First-principles data

| Compound | Space group | Method | Result |
|---|---|---|---|
| tetragonal PtNiNb4 | P4mm | r²SCAN | volume of the unit cell 98.27 Å³; number of atoms in the cell 6 |
| triclinic Ta4O5S5 | P-1 | PBE | volume of the unit cell (14 atoms) 334.5 Å³ |
| cubic MgPo2 | Pa-3 | r²SCAN+rVV10 | volume of the unit cell (12 atoms) 384.2 Å³ |
| tetragonal Ta8N | P42/mnm | PBEsol | cell volume V (18 atoms) 293.5 Å³; volume per atom 16.30 Å³ |
| orthorhombic AlScMnS4 | Imma | r²SCAN | unit cell volume 558.0 Å³; number of atoms in the cell 28; volume per atom 19.93 Å³ |
| tetragonal AgGaTe2 (silver gallium telluride) | P-4m2 | r²SCAN | cell volume V (Z = 1) 122.7 Å³; volume per atom 30.68 Å³ |
| orthorhombic InMo5V6 | Immm | r²SCAN+rVV10 | unit cell volume (Z = 2) 350.1 Å³ |
| triclinic LiTlI4O12 | P-1 | r²SCAN+rVV10 | volume of the conventional unit cell 272.3 Å³; number of formula units Z 1 |
| monoclinic YNaI4 | P2/m | vdW-DF-cx | unit-cell volume (6 atoms) 234.6 Å³ |
| monoclinic Al4Ge2O9HF3 | Pc | r²SCAN | unit cell volume (Z = 2) 366.7 Å³ |
| zincblende SnGe | - | GFN1-xTB (tight binding) | unit cell volume 226.2 Å³; number of formula units Z 4 |
| tetragonal Co2BeSi | P4/mmm | HSE12s | unit cell volume (4 atoms) 36.35 Å³ |
| γ-germanium nitride | - | PET-OMat-S (machine-learned potential) | unit cell volume (Z = 8) 573.3 Å³; volume per atom 10.24 Å³ |
| tetragonal GaZnNb | P4/nmm | PET-OMAD-S (machine-learned potential) | cell volume (Z = 2) 92.13 Å³; volume per atom 15.35 Å³ |
| tetragonal In8IrLa2 | P4/mmm | PET-OMat-S (machine-learned potential) | unit cell volume (11 atoms) 283.6 Å³ |
| cubic TiZrSr2O6 | Fm-3m | rigid-ion Morse (force field) | cell volume V 525.8 Å³; number of formula units Z 4; volume per atom 13.15 Å³ |